CaLuYO4 (Pnma) / r2SCAN+U, at the ground state's structure / Ce(III) 5d level depth below EC (est.): 0.49 eV
Ba2YAlO5 (P21/m), site: Ba / r2SCAN+U, at the ground state's structure / Ce(III) 5d level depth below EC (est.): 0.43 eV
GdLuI6 (R3) / PBEsol, at the ground state's structure / Ce(III) 5d level depth below EC (est.): 0.81 eV
Sr3Ga3Ge2TaO14 (P321) / r2SCAN+U, at the ground state's structure / Ce(III) 5d level depth below EC (est.): -0.08 eV
olivine-type Ca2SiS4 / r2SCAN+U, at the ground state's structure / Ce(III) 5d level depth below EC (est.): 1.28 eV
Li8Sr3Ca3CuP3N12 (P21) / r2SCAN+U, at the ground state's structure / Ce(III) 5d level depth below EC (est.): 0.73 eV
La2SiO3S2 (I4/m) / r2SCAN+U, at the ground state's structure / Ce(III) 5d level depth below EC (est.): 0.27 eV
LaOBr (P4/nmm) / r2SCAN+U, at the ground state's structure / Ce(III) 5d level depth below EC (est.): 0.40 eV
Ca18Ac9P8NBr36 (P3m1) / r2SCAN+U, at the ground state's structure / Ce(III) 5d level depth below EC (est.): 0.26 eV